First-principles data

Calculations on CsNaTcCl$_{6}$ in P$\bar{3}$1c with r2SCAN+rVV10 yield a θ$_{CW}$ of -12 K. Calculations on a film of Li on Cd$_{2}$SeTe (001) with r2SCAN yield an interfacial energy γ of -3.95 J/m^2. With r2SCAN+rVV10 with HSE06 band edges, we obtain for a Bi monovacancy (V$_\text{Bi}$) in Bi$_{3}$AsTe$_{6}$ in R3m (site 3a at 0 0 0.51, in the growth that favours it most) a formation energy (charge +1, Fermi level at VBM) of 0.91 eV and a formation energy (charge -3, Fermi level at VBM) of 1.39 eV. With r2SCAN+rVV10, we obtain for AgMn2InTe4 in I-42m (remark: without LO-TO splitting) an ω$_{max}$(Γ) of 195 1/cm. With HSE06, we obtain for CeCoGeH in P4/nmm a calculated band gap of 0.00 eV. With r2SCAN and r2SCAN+rVV10, we obtain for NbS$_{2}$Cl$_{2}$ in C2/m an ε$_{inf}$ of 5.14, an ε$_{0}$ − ε$_{∞}$ of 1.21, an index of refraction (n) of 2.27, a birefringence magnitude of 0.417, a normal-incidence reflectance below the band gap of 0.150 and an optical polarizability of 15.0 Å³ per formula unit. Calculations on YGa in Cmcm with r2SCAN yield an optical dielectric constant (real part, 633 nm) of 1.4 and an imaginary permittivity ε″ at 633 nm of 15. Calculations on VPt$_{2}$Al$_{3}$ in R$\bar{3}$m with r2SCAN yield a formation energy from the elements of -0.86 eV/atom. Calculations on Rb3Sc3SnSe8 in R-3m with r2SCAN+rVV10 yield a principal component of the electric field gradient at the rubidium site of -6.84 ×10²¹ V/m², a η$_{Q}$(Rb) of 0.54, a Rb quadrupolar coupling magnitude of 22.1 MHz, a Rb NQR frequency ν$_{NQR}$ (highest line) of 11.6 MHz, a principal component of the electric field gradient at the scandium site of 0.33 ×10²¹ V/m² and a η$_{Q}$(Sc) of 0.57. With r2SCAN with HSE06 band edges, we obtain for interstitial F (F$_\text{i}$) in IrF$_{3}$ in R$\bar{3}$c a relaxation energy for hole capture in charge state -1 of 0.60 eV, an average phonon energy for hole capture in charge state -1 of 16 meV and a 300 K emission peak width (FWHM) for capture of a VBM hole by the -1 charge state of 0.42 eV. Calculations on BaFeRuP$_{2}$ in I$\bar{4}$m2 with r2SCAN yield a principal component of the electric field gradient at the barium site of -11.0 ×10²¹ V/m², a η$_{Q}$(Ba) of 0.03, a Ba quadrupolar coupling magnitude of 62.8 MHz, a Ba NQR frequency ν$_{NQR}$ (highest line) of 31.4 MHz, a principal component of the electric field gradient at the iron site of 1.56 ×10²¹ V/m² and a η$_{Q}$(Fe) of 0.12. Calculations on Sr2(AsO4)Br in Pbcm with r2SCAN yield an average volume of strontium atoms by Bader partitioning of 17.4 Å^3, an average volume of arsenic atoms by Bader partitioning of 7.6 Å^3, an average volume of oxygen atoms by Bader partitioning of 15.7 Å^3 and an average volume of bromine atoms by Bader partitioning of 36.9 Å^3. Calculations on Mg2CoSn2 in P21/m with r2SCAN yield a Co-3d N(E$_{F}$) per eV per Co atom of 0.96, a Sn-5s N(E$_{F}$) per eV per Sn atom of 0.041 and a Sn-5p N(E$_{F}$) per eV per Sn atom of 0.38. Calculations on rhombohedral Sb$_{2}$Te$_{3}$ (0001) with a cubic AuZn (111) overlayer with r2SCAN+rVV10 yield a minimum interfacial distance of 2.72 Å and a dipole potential step across the interface of 0.426 eV. Calculations on Na replacing Sr (Na$_\text{Sr}$) in Sr$_{3}$SnTe$_{4}$ in R$\bar{3}$m with the study of a defect (r2SCAN, against HSE06's band edges) yield a defect formation energy (DFE) with E$_{F}$ at the center of the band gap, under defect-favoring growth conditions of -0.30 eV. Calculations on CaPtGa$_{2}$O$_{5}$ in P2$_{1}$/m with r2SCAN yield a density of 7.40 g/cm3, an E$_{compound}$ − E$_{competing}$ phases of 153 meV/atom and an E$_{coh}$ of 4.96 eV/atom. With MACE-MPA-0 (machine-learned potential), we obtain for CaMgPb$_{2}$P$_{4}$ in Ama2 an average volume per atom of 29.5 Å^3/atom. With r2SCAN+U+rVV10, we obtain for MnAuI$_{6}$ in C2/m a magnetic moment at the Mn site of 4.36 Bohr magnetons. Experimentally, NaHF2 (trigonal, R-3m) has a formation enthalpy of -922 kJ/mol (298 K). Calculations on NaHF2 in I4/mcm with r2SCAN yield a formation energy from the elements of -2.37 eV/atom. Calculations on ScPt$_{9}$In$_{2}$ in P4/mmm with r2SCAN yield a Fermi-level DOS including spin-orbit effects of 0.68 per eV per atom. Calculations on RhZnAl$_{4}$ in I4$_{1}$/amd with PBEsol yield a DOS within ~0.4 eV of E$_{F}$ of 0.376 states/eV per atom, an isotropic shear modulus μ (Hill approximation) of 43.60 GPa, a modulus of elasticity (Hill average) of 114.2 GPa, a c$_{11}$ of 139.7 GPa, a c$_{12}$ of 78.32 GPa and a c$_{13}$ of 76.33 GPa. Calculations on Y$_{6}$As$_{3}$P$_{2}$Se in C2/m with r2SCAN yield an ε$_{2}$^inter(0.5 eV) of 0.74, an ε$_{2}$^inter(0.75 eV) of 0.23, an ε$_{2}$^inter(1 eV) of 0.19, an ε$_{2}$^inter(1.25 eV) of 0.24, an ε$_{2}$^inter(1.5 eV) of 1.5 and an ε$_{2}$^inter(2 eV) of 7.2. Calculations on Sc4GeSiC2 in P-6m2 with r2SCAN yield an ε$_{2}$^inter(3 eV) of 9.6 and an ε$_{2}$^inter(5 eV) of 7.7. With vdW-DF-cx, we obtain for the FeCoPt$_{2}$(010) surface in Cm (8.0 Å film) a DOS within ~0.2 eV of E$_{F}$ of 1.020 states/eV per atom, a DOS spin polarization near E$_{F}$ of -61.11 % and a maximum site-projected spin moment of 3.164 Bohr magnetons.